| Crystal | Symmetry | Theory | Result |
|---|---|---|---|
| Sc2SrS4 | Cmcm | HSE06 hybrid DFT | computed E_g (direct) 2.25 eV; computed energy gap including spin-orbit interaction 1.83 eV |
| Al3BS6 | Pc | HSE06 hybrid DFT | computed E_g (direct) 3.62 eV |
| Rb2AcNpTe4 | P2/m | HSE06 hybrid DFT | computed E_g (direct) 2.01 eV |
| C18H18ClNOS | P-1 | HSE06 hybrid DFT | computed E_g (direct) 3.15 eV; computed energy gap including spin-orbit interaction 3.15 eV |